monoclinic Ru5Si3 (space group Cm, monoclinic) | DFT-r2SCAN | nearest neighbours (Ru–Si): 2.34 Å
orthorhombic V3Ta2B6 (space group Cmmm, orthorhombic) | DFT-r2SCAN | nearest neighbours (B–B): 1.71 Å | nearest neighbours (V–B): 2.29 Å | nearest neighbours (Ta–B): 2.33 Å
BaCuS2 (space group P4/nmm) | DFT-r2SCAN | nearest neighbours (Cu–S): 2.32 Å | nearest neighbours (Ba–S): 3.14 Å
trigonal ordered Cd0.2Zn0.8Se (space group P3m1, trigonal) | DFT-r2SCAN | nearest neighbours (Zn–Se): 2.45 Å | nearest neighbours (Cd–Se): 2.59 Å
triclinic Mn2BiCl8 (space group P-1, triclinic) | r²SCAN+U+rVV10 | nearest neighbours (Mn–Cl): 2.34 Å | nearest neighbours (Bi–Cl): 2.70 Å
tetragonal BeCo3U2Si4 (space group P-4m2, tetragonal) | DFT-r2SCAN | nearest neighbours (Co–Si): 2.27 Å | nearest neighbours (Be–Si): 2.31 Å | nearest neighbours (U–Si): 2.98 Å
C14H10O4 (space group P2/c) | r²SCAN+rVV10 | nearest neighbours (H–O): 1.02 Å | nearest neighbours (C–H): 1.08 Å | nearest neighbours (C–O): 1.24 Å | nearest neighbours (C–C): 1.39 Å
orthorhombic PdSc2Si3 (space group Fmmm, orthorhombic) | DFT-r2SCAN | nearest neighbours (Si–Si): 2.29 Å | nearest neighbours (Pd–Si): 2.31 Å | nearest neighbours (Sc–Si): 2.93 Å | nearest neighbours (Sc–Pd): 2.97 Å